DFT results

Formula  Symmetry  System  Method  Result  measured
GaAl2P2Sb  Imm2  -  HSE  calculated smallest direct gap 1.481 eV; hole mass (harmonic mean over directions) 0.254 m_e  -
C7H8O2Te  P-1, triclinic  -  HSE06+D3  calculated smallest direct gap 2.994 eV  -
CNH6F  R3m, rhombohedral  -  rVV10  calculated smallest direct gap 6.267 eV  -
Li5NI2  Immm  -  DFT-LDA  calculated smallest direct gap 2.423 eV  -
BaAu2P4  Fddd, orthorhombic  at 4 GPa  GGA-PBEsol  calculated smallest direct gap 0.604 eV  -
VOsSb  F-43m, cubic  -  PBE0  calculated smallest direct gap 2.573 eV  -
LiSrP  P-6m2  -1.2% biaxial strain in the (11-20) plane  HSE  calculated smallest direct gap 1.776 eV; energy relative to the unstrained cell 2.263 meV/atom; mean in-plane stress, positive in tension -1.384 GPa  -
LaScAl2O6  P-3m1, trigonal  uniaxial [11-20] strain of +1%  HSE  calculated smallest direct gap 5.298 eV; median energy of the optical transitions 10.90 eV  -
AgBiSe2  R3m  -  MN15  calculated smallest direct gap 3.551 eV  -
hexagonal yttrium(III) oxide  P-3m1, trigonal  +2.4% (0001) biaxial strain, out-of-plane dimension fixed  r²SCAN  calculated smallest direct gap 4.931 eV  unstrained Y2O3 (cubic, Ia-3): band gap 5.6 eV
Na2SiS3  Cmc21, orthorhombic  keeping the Ag2SiS3 lattice  HSE  calculated smallest direct gap 4.273 eV  -
Cs2Te3  Immm, orthorhombic  (100) surface, 8.8 Å thin film  DFT-LDA  calculated smallest direct gap 0.495 eV  -